{"compound": "MnPdNiGe", "space_group": "F-43m", "method": "PBE", "remark": "another spin order may be lower", "total magnetization [μB per formula unit]": 4.05}
{"compound": "W2Fe21B6", "space_group": "Fm-3m", "method": "r2SCAN", "total magnetic moment [μB/formula unit]": 46.30}
{"compound": "Rh3Cu5", "space_group": "R-3m", "method": "r2SCAN", "remark": "the magnetic order is undecided", "magnetic moment per formula unit [μB]": 0.99}
{"compound": "Ho2O3", "space_group": "P-3m1", "method": "r2SCAN", "remark": "not the ground state", "total magnetic moment per formula unit [μB]": 8.0}
{"compound": "PdSO4", "space_group": "C2/c", "method": "r2SCAN", "magnetic moment [μB per formula unit]": 0.00}
{"compound": "RbGdS2", "space_group": "R-3m", "method": "r2SCAN+rVV10", "net magnetic moment [μB/formula unit]": 0.00}
{"compound": "BiWO4", "space_group": "P2_1", "method": "r2SCAN+U", "remark": "the magnetic order is undecided", "net magnetic moment [μB per formula unit]": 1.00}
{"compound": "Fe3CoNi4", "space_group": "Pm", "method": "PBEsol", "remark": "another spin order may be lower", "magnetic moment [μB/formula unit]": 11.48}
{"compound": "MnFeHfSn2", "space_group": "I-4m2", "method": "PBEsol", "remark": "another spin order may be lower", "total magnetic moment [μB per formula unit]": 5.22}
{"compound": "CuAl2S4", "space_group": "Fd-3m", "method": "r2SCAN", "remark": "the magnetic order is undecided", "total magnetic moment [μB per formula unit]": 0.00}
{"compound": "KBaCa3Co8GaGe7", "space_group": "I4mm", "method": "r2SCAN+rVV10", "remark": "the magnetic order is undecided", "net magnetic moment [μB per formula unit]": 0.00}
{"compound": "NbRhGe", "space_group": "F-43m", "method": "r2SCAN", "total spin moment [μB/formula unit]": 0.00}